First-principles data

Ba4PdBi2Sb2 (C2/m) / r²SCAN+rVV10 / electron density of states mass 1.2 m_e / effective density of conduction states at 300 K 3.2e+19 per cm³ / distance to the next conduction band 0.29 eV / hole mass 0.30 m_e / hole density of states mass 0.35 m_e / effective density of valence states at 300 K 5.2e+18 per cm³
Rb2CaGeI6 (Fm-3m) / r²SCAN+rVV10 / electron density of states mass 0.90 m_e / effective density of conduction states at 300 K 2.1e+19 per cm³ / distance to the next conduction band 0.57 eV / hole mass 2.1 m_e / hole density of states mass 12 m_e / effective density of valence states at 300 K 1e+21 per cm³
AgNbO3 (Cmcm) / r2SCAN / electron density of states mass 0.84 m_e / effective density of conduction states at 300 K 1.9e+19 per cm³ / distance to the next conduction band 0.01 eV / hole mass 1.8 m_e / hole density of states mass 1.7 m_e / effective density of valence states at 300 K 5.5e+19 per cm³
Ra2CoB6O12 (R-3) / r²SCAN+U / electron density of states mass 21 m_e / effective density of conduction states at 300 K 2.4e+21 per cm³ / distance to the next conduction band of its spin 0.76 eV / distance to the conduction bottom of the other spin 0.70 eV / hole mass 14 m_e / hole density of states mass 7.0 m_e
tetragonal Ruddlesden-Popper Sr3Hf2O7 / r2SCAN / electron density of states mass 0.99 m_e / effective density of conduction states at 300 K 2.5e+19 per cm³ / distance to the next conduction band 0.19 eV / hole mass 1.9 m_e / hole density of states mass 3.2 m_e / effective density of valence states at 300 K 1.4e+20 per cm³
RbGa(SeO4)2 (C2/m) / r2SCAN / electron density of states mass 0.59 m_e / effective density of conduction states at 300 K 1.1e+19 per cm³ / distance to the next conduction band 1.40 eV / hole mass 3.5 m_e / hole density of states mass 4.5 m_e / effective density of valence states at 300 K 2.4e+20 per cm³
CuGaSnSe4 (I-4) / r²SCAN+rVV10 / electron density of states mass 0.14 m_e / effective density of conduction states at 300 K 1.3e+18 per cm³ / distance to the next conduction band 1.36 eV / hole mass 0.84 m_e / hole density of states mass 2.8 m_e / effective density of valence states at 300 K 1.2e+20 per cm³
Pa2MoO6 (I4/mmm) / r2SCAN / electron density of states mass 3.6 m_e / effective density of conduction states at 300 K 1.7e+20 per cm³ / distance to the next conduction band 0.41 eV / hole mass 4.4 m_e / hole density of states mass 10 m_e / effective density of valence states at 300 K 8.3e+20 per cm³
Na2Ni(NH3)2(NH2)4 (I4/m) / r²SCAN+rVV10 / electron density of states mass 0.54 m_e / effective density of conduction states at 300 K 9.9e+18 per cm³ / distance to the next conduction band 0.28 eV / hole density of states mass 34 m_e / effective density of valence states at 300 K 5e+21 per cm³ / distance to the next valence band 0.00 eV
K3Y(PO4)2 (P-3m1) / r2SCAN / electron density of states mass 0.50 m_e / effective density of conduction states at 300 K 9e+18 per cm³ / distance to the next conduction band 0.11 eV / hole mass 7.3 m_e / hole density of states mass 15 m_e / effective density of valence states at 300 K 1.4e+21 per cm³
MgNb2Co3Bi3 (Cc) / r2SCAN / electron density of states mass 3.0 m_e / effective density of conduction states at 300 K 1.3e+20 per cm³ / distance to the next conduction band 0.00 eV / hole mass 3.6 m_e / hole density of states mass 7.3 m_e / effective density of valence states at 300 K 5e+20 per cm³
Ca3C3Te (P-6m2) / r2SCAN / electron density of states mass 2.7 m_e / effective density of conduction states at 300 K 1.1e+20 per cm³ / distance to the next conduction band 0.93 eV / hole mass 0.55 m_e / hole density of states mass 0.84 m_e / effective density of valence states at 300 K 1.9e+19 per cm³